formula & space group & functional & remark & result \\
\hline
Sc5N4 & R-3m & r²SCAN & - & Young's modulus of elasticity 224 GPa; Poisson's coefficient ν 0.26; ρ 4.01 g/cc; incompressibility K 153 GPa; Pugh ratio (K/G) 1.73; longitudinal elastic wave velocity (v_l) 8.25 km/s \\
a-Si:H (73 at.% Si and 27 at.% H, 1.936 g/cm3) & - & r2SCAN+rVV10 & a learned potential made the glass & Young's modulus of elasticity 69.0 GPa; average coordination number 3.98; mean bond length 2.351 angstrom; ΔE_form 0.207 eV atom⁻¹; mean normal stress (positive in compression) 0.28 GPa \\
amorphous Si41N30C29 at 2.625 g/cm³ & - & r2SCAN+rVV10 & a learned potential made the glass & Young's modulus of elasticity 223.109 GPa; average coordination number 3.463; mean bond length 1.798 angstrom; ΔE_form -0.296 eV atom⁻¹; mean normal stress (positive in compression) -6.981 GPa \\
a-Si:H (90 at.% Si and 10 at.% H, 2.313 g/cm3) & - & r2SCAN+rVV10 & a learned potential made the glass & Young's modulus of elasticity 105.154 GPa; average coordination number 4.005; mean bond length 2.340 angstrom; ΔE_form 0.254 eV atom⁻¹; mean normal stress (positive in compression) 2.384 GPa \\
Sr₂CuZn₄Ga₃ & P4̄m2 & r²SCAN & - & Young's modulus of elasticity 68.0 GPa; Poisson's coefficient ν 0.32; ρ 5.95 g/cc; incompressibility K 61.9 GPa \\
Ni2IrInB & P4/mmm & r²SCAN & - & Young's modulus of elasticity 163 GPa; Poisson's coefficient ν 0.36; ρ 11.4 g/cc; incompressibility K 195 GPa \\
a-SiC₈.₀₉₁ (3.146 g/cm3) & - & r2SCAN+rVV10 & a learned potential made the glass & Young's modulus of elasticity 555.802 GPa; average coordination number 3.833; mean bond length 1.628 angstrom; ΔE_form 0.615 eV atom⁻¹; mean normal stress (positive in compression) 5.746 GPa \\
a-SiB₀.₈₈₇ (2.292 g/cm3) & - & r2SCAN+rVV10 & a learned potential made the glass & Young's modulus of elasticity 150.492 GPa; average coordination number 4.767; mean bond length 2.061 angstrom; ΔE_form 0.293 eV atom⁻¹; mean normal stress (positive in compression) -3.654 GPa \\